First-principles data

Compound, Space group, Functional, Remark, Result
TaWCo3Al3, Pmm2, rVV10, doubtful, unit cell volume (8 atoms) 110.6 Å³
tetragonal BiGe2NaP4, I-4, PET-OMat-S (machine-learned potential), -, unit cell volume (16 atoms) 389.3 Å³
rhombohedral BaLaMgO6Ta, R3, HSE06 hybrid DFT, -, "unit cell volume (hexagonal axes, Z = 3) 394.8 Å³"
rhombohedral Hf2V3Rh intermetallic, R-3m, OFR2, -, "unit cell volume (hexagonal axes, Z = 3) 285.3 Å³; volume per atom 15.85 Å³"
tetragonal YCuP2 (yttrium copper phosphide), I-4m2, r2SCAN meta-GGA, -, unit cell volume (8 atoms) 140.5 Å³
triclinic SrBiVO5 (strontium bismuth vanadium oxide), P-1, r2SCAN+rVV10, -, unit cell volume (Z = 2) 245.6 Å³
tetragonal Sc3Ru2Ni intermetallic, P4/mmm, SevenNet-0 (machine-learned potential), -, unit cell volume 98.54 Å³; number of atoms in the cell 6
tetragonal MgSnSb2 (magnesium tin antimonide), P-4m2, r2SCAN+rVV10, -, unit cell volume 136.9 Å³; number of atoms in the cell 4
orthorhombic YCuGa2 intermetallic, Cmcm, r2SCAN meta-GGA, -, unit cell volume (16 atoms) 292.2 Å³
orthorhombic AsB2P, Pmc21, r2SCAN meta-GGA, -, unit cell volume 101.0 Å³; number of formula units Z 2
hexagonal As2RbSc4Te3, P-6m2, r2SCAN meta-GGA, -, unit cell volume 263.1 Å³; number of atoms in the cell 10
monoclinic NbSb2 (niobium diantimonide), C2/m, r2SCAN meta-GGA, -, unit cell volume 274.9 Å³; number of atoms in the cell 12; volume per atom 22.91 Å³
monoclinic AsGa4P2Sb, Pm, r2SCAN meta-GGA, -, unit cell volume 182.6 Å³; number of formula units Z 1
Zn2TeSe, P-4m2, Stillinger-Weber (force field), -, unit cell volume 102.6 Å³; number of atoms in the cell 4
trigonal KCdP7 (potassium cadmium phosphide), P321, r2SCAN meta-GGA, -, unit cell volume (18 atoms) 495.5 Å³
LaY4ScO9, Cm, r2SCAN meta-GGA, -, unit cell volume 413.7 Å³; number of formula units Z 2
Y2Al3Ge, Pmm2, r2SCAN meta-GGA, -, unit cell volume 128.5 Å³; number of formula units Z 1
tetragonal Cd4MgS3Te2, I-4m2, PET-OMat-S (machine-learned potential), -, unit cell volume 591.3 Å³; number of atoms in the cell 20
hexagonal CCu6Te, P-6m2, PET-OMat-S (machine-learned potential), -, unit cell volume 114.9 Å³; number of formula units Z 1
BiSnI2, R-3m, r2SCAN+rVV10, -, unit cell volume (hexagonal axes) 954.0 Å³; number of atoms in the cell 24
rhombohedral LuCuO2 (lutetium copper oxide), R-3m, DFT-LDA, -, unit cell volume (hexagonal axes) 167.5 Å³; number of formula units Z 3; volume per atom 13.96 Å³
tetragonal TaMnNi2 intermetallic, P4/mmm, r2SCAN meta-GGA, -, unit cell volume (Z = 1) 49.96 Å³
PtGe, P213, r2SCAN meta-GGA, -, unit cell volume (8 atoms) 131.9 Å³; volume per atom 16.48 Å³
Heusler Co2FeGe, Fm-3m, r2SCAN meta-GGA, -, unit cell volume 185.5 Å³; number of atoms in the cell 16